{"compound": "Sr2MgIr2", "space_group": "Immm", "method": "DFT-r2SCAN", "mean Bader basin volume (Sr) [Å³]": 19.6, "mean Bader basin volume (Mg) [Å³]": 9.0, "mean Bader basin volume (Ir) [Å³]": 35.8}
{"compound": "Rh6Al5Si", "space_group": "Immm", "method": "DFT-r2SCAN", "mean Bader basin volume (Rh) [Å³]": 20.3, "mean Bader basin volume (Al) [Å³]": 5.0, "mean Bader basin volume (Si) [Å³]": 10.6}
{"compound": "KGdBeSe3", "space_group": "Cmcm", "method": "r²SCAN+rVV10", "mean Bader basin volume (K) [Å³]": 21.5, "mean Bader basin volume (Gd) [Å³]": 16.9, "mean Bader basin volume (Be) [Å³]": 2.7, "mean Bader basin volume (Se) [Å³]": 38.6}
{"compound": "RbGeNbS5", "space_group": "P-1", "method": "r²SCAN+rVV10", "mean Bader basin volume (Rb) [Å³]": 28.2, "mean Bader basin volume (Ge) [Å³]": 12.4, "mean Bader basin volume (Nb) [Å³]": 12.2, "mean Bader basin volume (S) [Å³]": 29.4}